Crystal; Space group; Method; mh* along b [m_e]; a-axis hole mass mh,a [m_e]
monoclinic NpP2O6F2; C2/m, no. 12; r2SCAN+rVV10; 1.8; 2.2